DFT results

Formula & Symmetry & Theory & Result \\
\hline
TiW2MoSi8 & Cmmm, no. 65 & HISS & cell volume V (Z = 2) 318.2 Å³ \\
SrSnS2 & Amm2, no. 38 & r2SCAN+rVV10 & cell volume V 196.4 Å³; number of atoms in the cell 8 \\
Ge2SbPTe5 & P3m1, no. 156 & rev-vdW-DF2 & cell volume V 252.9 Å³; number of formula units Z 1 \\
RhSiSe & P2_13, no. 198 & r2SCAN+rVV10 & cell volume V (12 atoms) 204.1 Å³ \\
Cd4S2SeTe & I-4 & PBEsol & cell volume V 442.8 Å³; number of formula units Z 2; volume per atom 27.67 Å³ \\
Ti3Mo2Cd & P-3m1, no. 164 & r2SCAN & cell volume V 98.58 Å³; number of atoms in the cell 6; volume per atom 16.43 Å³ \\
BeHgS2 & Pmn21 & HSE06 & cell volume V 153.5 Å³; number of atoms in the cell 8 \\
CuAu-ordered In0.5Ga0.5P & - & PW91 & cell volume V (4 atoms) 94.54 Å³ \\
TaNb3 & P4/nmm, no. 129 & HSE06 & cell volume V 143.1 Å³; number of formula units Z 2 \\
RhSbSe & P2_13, no. 198 & TM & cell volume V 235.6 Å³; number of formula units Z 4 \\
Ta2Pd3Ag & P4mm & MACE-MPA-0 (machine-learned potential) & cell volume V (6 atoms) 98.60 Å³ \\
RbAlSi7P2 & P21/m & HSE06 & cell volume V (22 atoms) 476.1 Å³ \\
RhBi4 & P4/nbm, no. 125 & PBEsol & cell volume V (Z = 2) 265.3 Å³ \\
C4H10N4O2 & P-1, no. 2 & HSE06+D3 & cell volume V (40 atoms) 332.3 Å³ \\
RbCsAu4P2 & I-4m2, no. 119 & TM & cell volume V 500.8 Å³; number of formula units Z 2 \\
Cs2SnP2Se6 & P2_1/c, no. 14 & optB88-vdW & cell volume V 1460 Å³; number of formula units Z 4 \\